DFT results

OFR2 gives rhombohedral thallium bismuth sulfide (space group #166) an E_form of -0.46 eV per atom.